Compound; Symmetry; System; Functional; Remark; Result
CaCuF5; C2/c; -; r2SCAN; -; "average frequency weighted by the Ca partial VDOS 227 cm^-1; average frequency weighted by the Cu partial VDOS 291 cm^-1; average frequency weighted by the F partial VDOS 286 cm^-1"
strontium nickel niobate (01-12) surface; P-3m1, No. 164; -; r2SCAN; -; surface energy 1.09 J m-2
Fm-3m Au(100) on P42/mnm SnO2(110); -; -; r2SCAN+rVV10; this method failed a lab check: work of separation; work of separation 1.19 J m-2
Ba2GeAs2; P21/c, No. 14; at 600 K; r2SCAN+rVV10; -; "upper cut-off frequency enclosing 50% of the integrated spectral thermal conductivity κ(ω) for 100 nm grains 37 cm^-1; upper cut-off frequency enclosing 90% of the integrated spectral thermal conductivity κ(ω) for 100 nm grains 83 cm^-1"